First-principles data

According to r2SCAN+rVV10, TlAlO2 (space group R32) has a pressure derivative of the average refractive index (dn/dP) of 9.94 10⁻³ per GPa, a max. stress optical coefficient (SOC) of 16.1 per TPa, a maximum acousto-optic figure of merit M2 for longitudinal waves of 21.34 10⁻¹⁵ s³/kg and a max. Brillouin FOM (n⁷p²/ρv) of 261.2 10⁻⁹ m² s/kg.
At the LDA level, Zr₂TiGeO₈ (space group Imm2) shows a calculated band-gap energy of 2.04 eV.
According to r2SCAN shifted to the HSE06 gap, Tl₂Cr₃O₁₂ (space group Pbcn) has a refractive index na at 589 nm of 2.29, a refractive index at 589 nm for light polarized along b of 2.29 and an index of refraction along c at a wavelength of 589 nm of 2.31.
According to r2SCAN+rVV10, YI₂Cl (space group C2/m) has a calculated Eg (monolayer) of 3.54 eV, a calculated lowest single-layer direct bandgap of 3.64 eV and a calculated single-layer band gap including spin-orbit interaction of 3.41 eV.
According to r2SCAN, Ca2Ni3Pt (space group R-3m) has a bandgap calculated with spin–orbit coupling (SOC) of 0.00 eV.
According to r2SCAN-L, Nb substituting for Si in β-Si3N4 (space group P63/m) (8.33% Nb) has a net magnetic moment of the simulation cell (spin only) of 1 μ_B.
At the HSE06 level, MgIn2 (space group I4/mmm) (remark: doubtful: the k-mesh, or the interpolation on it, may be too coarse) shows a c44 of 3.32 GPa.
At the r2SCAN level, LuNi₄Au (space group F-43m) shows a nearest-neighbour Ni–Ni distance of 2.41 Å, a minimum lutetium–nickel bond distance d_min of 2.84 Å and a minimum nickel–gold bond distance d_min of 2.84 Å.
At the r2SCAN level, Ti₇Nb₃ (space group Immm) shows a μ_0M_s of 0.039 T and a spin polarization ratio at the Fermi level of -1 %.
According to r2SCAN+rVV10 shifted to the HSE06 gap, Ba3LaScS6 (space group R-3c) has a n(0) of 2.32, an optical dielectric constant of 5.41, an index of refraction n for 589 nm light of 2.46, a double refraction at long wavelengths of 0.097, a birefringence at 589 nm of 0.137 and an Abbe number of 11.
At the r2SCAN+rVV10 level, C₁₄H₈Br₆ (space group P-1) shows a hole mass 14° off [1−10] of 3.7 m_e, a hole mass 15° off [110] of 11 m_e and a hole effective mass along c of 21 m_e.
At the MACE-MPA-0 (machine-learned potential) level, ScIr₂Ga₂ (space group I4/mmm) shows a minimum optical phonon frequency ω_min at the Γ point (imaginary modes negative) of 54.70 1/cm.
At the PBEsol level, BaLa₂Zn₃ (space group P4/mmm) shows a formation energy from the elements of -0.22 eV per atom.
At the r2SCAN level, NiRh₃ (space group P6₃/mmc) shows a magnetic moment of 0.79 μB/atom.
According to r2SCAN, Ba3Sr6Ag (space group P21/m) has a Ba 5d partial density of states at the Fermi level per eV per Ba atom of 0.92, a Sr 4d partial density of states at the Fermi level per eV per Sr atom of 0.60 and an Ag 4d partial density of states at the Fermi level per eV per Ag atom of 0.019.
According to PET-OMat-S (machine-learned potential), BaGa₃ (space group P6₃/mmc) has a formation energy from the elements of -0.39 eV per atom.
According to r2SCAN+rVV10, BaCd2As2S6 (space group Cmce) has an energy above the convex hull of 0.0 meV per atom, a cohesive energy of 3.56 eV per atom and a density of 4.38 g/cc.
At the r2SCAN with HSE06 band edges level, aluminum on the titanium site in Ba₂ZrTiO₆ (space group Fm-3m) shows a (-1/0) level relative to the valence band maximum of 0.59 eV and a (-1/0) level's depth below the conduction band minimum of 3.28 eV.
According to r2SCAN+rVV10, Cs3Sm2AcTe6 (space group C2/m) has a minimum samarium–tellurium bond distance d_min of 3.17 Å, a minimum actinium–tellurium bond distance d_min of 3.31 Å and a minimum cesium–tellurium bond distance d_min of 3.73 Å.
According to r2SCAN, La₆Pd₂O (space group P2₁/c) has an energy above the convex hull of 35 meV per atom, a cohesive energy of 4.89 eV per atom and a density of 6.83 g/cc.
At the r2SCAN level, Hf₃PSe₃ (space group I4₁32) shows an atomic volume of 21.2 Å^3/atom.
According to r2SCAN, In2GaAl2N5 (space group I-4m2) has a unit-cell parameter a of 3.275 Å, a c-axis length of 23.35 Å, a density of 5.613 g/cc and an average nearest-neighbor distance ⟨dNN⟩ of 1.985 Å.
At the r2SCAN shifted to the HSE06 gap level, Ca2ScSbO6 (space group P21/c) shows a refractive index at 589 nm normal to the ab plane of 1.92, a refractive index at 589 nm for light polarized along b of 1.93 and a refractive index na at 589 nm of 1.93.
According to SevenNet-0 (machine-learned potential), W₄VRu (space group P4/mmm) has a c44 of 32.36 GPa, a Poisson's ratio (Hill) of 0.450, a polycrystalline P-wave velocity of 4.688 km s⁻¹, an isotropic aggregate VS of 1.417 km s⁻¹ and a Debye temperature derived from elastic moduli of 192.9 K.